First-principles data

| Compound | Symmetry | Case | Method | Remark | Result |
|---|---|---|---|---|---|
| Li4Ca5Pt4 | I4/m | - | DFT (r2SCAN) | - | E_f -0.69 eV atom⁻¹ |
| tetragonal SrMg6Sn2 intermetallic | P4/mmm, tetragonal | - | DFT (r2SCAN) | - | bandwidth of hyperbolic dispersion 0.00 eV; average interband ε₂ between 800 and 2500 nm 33 |
| KGaGeSe3 | Cmcm | - | hybrid DFT (HSE06) | - | calculated smallest direct gap 1.36 eV; calculated fundamental gap including spin–orbit effects 0.97 eV |
| tetragonal iron nickel arsenide Fe2NiAs (100) | I-4, tetragonal | film 9.1 angstroms in thickness | optB88-vdW | doubtful: it includes the strain energy of another functional's geometry | E_surf 1.54 J/m^2 |
| D022 Ni3Ta | - | neutral missing Ni atom, Wyckoff position 2b (0, 0, 0.5), in the Ni-rich limit | DFT (r2SCAN) | - | defect formation energy (no ionic relaxation) 1.75 eV; change in net magnetic moment 0.0 μB |
| hexagonal U2Ga3Al intermetallic | P6_3/mmc, hexagonal | - | DFT (r2SCAN) | - | maximum on-site magnetic moment 1.80 μB; μ_0M_s 0.00 T; modulus of the electron spin polarization P(E_F) 0.00 %; energetic preference for ferromagnetism over the lowest-lying alternative ordering -98 meV per magnetic atom |
| monoclinic thallium protactinium tin sulfide Tl3PaSn2S6 | C2/m, monoclinic | - | r²SCAN+rVV10 | - | calculated smallest direct gap 1.41 eV; calculated fundamental gap including spin–orbit effects 1.20 eV |
| Ba2RhPdSn4 | Amm2 | at 3 GPa | DFT (r2SCAN) | - | calculated band gap E_g 0.00 eV |
| Al0.0625Ga0.9375N/In0.125Al0.875N on GaN(0001) | - | - | HSE06 + spin-orbit coupling | this method failed a lab check: barrier for holes | valence band step from In0.125Al0.875N to Al0.0625Ga0.9375N 0.423 eV |
| Sc2ZnGe2 | P4/mbm | - | DFT (r2SCAN) | - | Bader partial charge averaged over Sc sites 1.49 e; Bader partial charge averaged over Zn sites -0.29 e; Bader partial charge averaged over Ge sites -1.35 e |
| CaAu2Zn2In | P-3m1 | - | DFT (r2SCAN) | - | Au 5d orbital occupancy per atom 9.7; occupied Au 5d band centre relative to E_F -5.02 eV; Zn 3d orbital occupancy per atom 10; occupied Zn 3d band centre relative to E_F -7.70 eV; In 5s orbital occupancy per atom 1.6; occupied In 5s band centre relative to E_F -5.79 eV |
| Sc4CO3 | R-3m | (01-18) surface | DFT (r2SCAN) | - | E_surf 1.25 J/m^2 |
| NiAuSn2 | P-3m1 | - | DFT (r2SCAN) | - | D(E_F) with spin-orbit interaction 0.47 per eV per atom |
| β-Ni2As2O7 | C2/m | - | r²SCAN+U | - | hole effective mass at 30° from the normal to the ab plane 6.6 m_e; effective mass of holes in the b direction 7.0 m_e; m_h* (30° from a) 9.9 m_e |
| tetragonal SiS2 | I-42d | Si vacancy | r²SCAN with HSE06 band edges | further charges may be stable | full width at half maximum of the emission band at 300 K for hole capture at charge -1 0.65 eV |
| La5PdGa4 | P4/mmm | - | DFT (r2SCAN) | metallic, and in good metals electrons carry most of the heat | Pugh's ratio B/G 2.58; v_l 3.61 km s⁻¹; transverse elastic wave velocity v_t 1.83 km s⁻¹; Debye sound velocity v_D 2.05 km s⁻¹; θ_D 205 K; lower limit of lattice thermal conductivity 0.46 W/(m·K) |
| pyrite-type GeN2 | - | O at the N position | r²SCAN with HSE06 band edges | - | E_ZPL (electron capture, initial charge 0) 2.52 eV; reorganization energy for electron capture by the q = 0 defect 1.06 eV; mean energy of the phonons coupled to electron capture by a center of charge 0 72 meV; Huang–Rhys factor (lower bound) for electron capture in the 0 charge state 14.7; classical ΔE_b for nonradiative electron capture at charge 0 0.51 eV; PL peak position for radiative electron capture by the 0 charge state 1.47 eV |
| tetragonal barium zinc tin oxide BaZn2Sn2O7 | I4/mmm, tetragonal | - | DFT (r2SCAN) | - | average volume per atom 12.4 Å3/atom |
| Zn2SnO4(010) [spinel (110)] deposited on Te(10-10) | - | - | r²SCAN+rVV10 with HSE06 band edges | - | valence band step from Te to Zn2SnO4 -2.37 eV; conduction band step from Te to Zn2SnO4 0.03 eV |
| paraelectric tin hexathiohypodiphosphate | - | conduction electrons | HSE06 + spin-orbit coupling | - | Seebeck coefficient at 600 K and a carrier concentration of 1e+18 cm⁻³ -580 uV/K; Seebeck coefficient at 600 K and a carrier concentration of 1e+19 cm⁻³ -382 uV/K; Seebeck coefficient at 600 K and a carrier concentration of 1e+20 cm⁻³ -188 uV/K; Seebeck coefficient at 600 K and a carrier concentration of 1e+21 cm⁻³ -53 uV/K |
| PdN2F2 | C2/m | - | r²SCAN+rVV10 and r²SCAN | - | electron Fröhlich coupling constant 3.01; Fröhlich coupling constant α for holes 2.09; stabilisation energy of the hole polaron 119 meV; hole-polaron mass m_pol 5.3 m_e; average longitudinal optical (LO) phonon energy 56 meV |
| Y2HfO5 | Pnma | - | hybrid DFT (HSE06) | - | calculated smallest direct gap 5.56 eV; calculated fundamental gap including spin–orbit effects 5.54 eV; calculated minimum direct band gap with spin-orbit coupling 5.56 eV |
| Ni5Pt | P-62m | - | DFT (r2SCAN) | - | nearest-neighbour Ni–Ni distance 2.48 Å; closest Ni–Pt contact distance 2.52 Å |
| α-magnesium pyrovanadate | - | F at the O position, at (0.32, 0.63, 0.65) on a 4e lattice site | hybrid DFT (HSE06) | further charges may be stable | (+1/0) charge transition level above the VBM 2.35 eV; (+1/0) charge transition level below the CBM 2.44 eV |